Task: estimate the r2SCAN+rVV10 result for Y3Sc3RuBi2 (P-62m).
Answer: quadrupole coupling size (Bi) 112 MHz and highest NQR line (Bi) 18.7 MHz

Q: What does r2SCAN meta-GGA give for MoCrFe (Imma)?
A: The quadrupole coupling size (Cr) is 6.29 MHz, the highest NQR line (Cr) is 3.16 MHz, the field gradient Vzz (Fe) is -3.01 ×10²¹ V/m² and the field gradient's asymmetry (Fe) is 0.56.

Q: What does r2SCAN+rVV10 give for CsRb₄CuSb₂ (R3̄m)?
A: The quadrupole coupling size (Cu) is 43.6 MHz, the highest NQR line (Cu) is 21.8 MHz, the field gradient Vzz (Sb) is 0.58 ×10²¹ V/m², the field gradient's asymmetry (Sb) is 0.00, the quadrupole coupling size (Sb) is 7.68 MHz and the highest NQR line (Sb) is 2.30 MHz.

Task: estimate the r2SCAN meta-GGA result for ZnRuTaO₆ (P4₂nm).
Answer: quadrupole coupling size (Ru) 13.3 MHz, highest NQR line (Ru) 3.69 MHz, field gradient Vzz (Ta) 5.92 ×10²¹ V/m², field gradient's asymmetry (Ta) 0.68, quadrupole coupling size (Ta) 454 MHz and highest NQR line (Ta) 92.5 MHz

Task: estimate the r2SCAN meta-GGA result for Sr₂Mn₃As₂O₂ (I4/mmm).
Answer: quadrupole coupling size (As) 2.95 MHz, highest NQR line (As) 1.48 MHz, field gradient Vzz (O) 4.51 ×10²¹ V/m², field gradient's asymmetry (O) 0.66, quadrupole coupling size (O) 2.79 MHz and highest NQR line (O) 0.782 MHz

Q: What does r2SCAN meta-GGA give for Hf3Mo2Zn (Cmmm)?
A: The quadrupole coupling size (Zn) is 4.55 MHz and the highest NQR line (Zn) is 1.30 MHz.

Q: What does r2SCAN meta-GGA give for CaLa₂Zn₂ (P4/mbm)?
A: The quadrupole coupling size (La) is 30.9 MHz, the highest NQR line (La) is 6.13 MHz, the field gradient Vzz (Zn) is 4.26 ×10²¹ V/m², the field gradient's asymmetry (Zn) is 0.60, the quadrupole coupling size (Zn) is 12.6 MHz and the highest NQR line (Zn) is 3.55 MHz.

Task: estimate the r2SCAN meta-GGA result for La2MnO2Se2 (P-4m2).
Answer: quadrupole coupling size (Mn) 2.51 MHz, highest NQR line (Mn) 0.754 MHz, field gradient Vzz (Se) 9.66 ×10²¹ V/m² and field gradient's asymmetry (Se) 0.81

Task: estimate the r2SCAN meta-GGA result for GaAl₂ (Fddd).
Answer: quadrupole coupling size (Al) 1.61 MHz and highest NQR line (Al) 0.431 MHz

Q: What does r2SCAN+rVV10 give for BaPd₂BiSb (P2₁/m)?
A: The quadrupole coupling size (Bi) is 479 MHz, the highest NQR line (Bi) is 79.8 MHz, the field gradient Vzz (Sb) is 4.27 ×10²¹ V/m², the field gradient's asymmetry (Sb) is 0.57, the quadrupole coupling size (Sb) is 56.1 MHz and the highest NQR line (Sb) is 15.9 MHz.

Q: What does r2SCAN meta-GGA give for Mg₂NiZn₃ (R3̄m)?
A: The quadrupole coupling size (Zn) is 17.8 MHz and the highest NQR line (Zn) is 5.30 MHz.

Q: What does r2SCAN meta-GGA give for ZrTi6Bi6 (P6/mmm)?
A: The quadrupole coupling size (Ti) is 28.0 MHz and the highest NQR line (Ti) is 5.51 MHz.

Task: estimate the r2SCAN meta-GGA result for ScIr₄Ge₂ (P4₂/mnm).
Answer: quadrupole coupling size (Ge) 34.7 MHz and highest NQR line (Ge) 5.68 MHz

Task: estimate the r2SCAN meta-GGA result for CsK₂ReO₄ (I4̄).
Answer: quadrupole coupling size (Re) 3381 MHz, highest NQR line (Re) 1014 MHz, field gradient Vzz (O) 6.99 ×10²¹ V/m², field gradient's asymmetry (O) 0.06, quadrupole coupling size (O) 4.32 MHz and highest NQR line (O) 1.30 MHz

Q: What does r2SCAN meta-GGA give for HfTi₂InN (P4/mmm)?
A: The quadrupole coupling size (Ti) is 46.1 MHz, the highest NQR line (Ti) is 9.70 MHz, the field gradient Vzz (In) is 3.68 ×10²¹ V/m², the field gradient's asymmetry (In) is 0.07, the quadrupole coupling size (In) is 68.7 MHz and the highest NQR line (In) is 11.5 MHz.

Task: estimate the r2SCAN meta-GGA result for Sc₂PdPt₂Zn (Ibam).
Answer: quadrupole coupling size (Pd) 53.8 MHz, highest NQR line (Pd) 16.0 MHz, field gradient Vzz (Zn) 2.80 ×10²¹ V/m², field gradient's asymmetry (Zn) 0.41, quadrupole coupling size (Zn) 8.27 MHz and highest NQR line (Zn) 2.41 MHz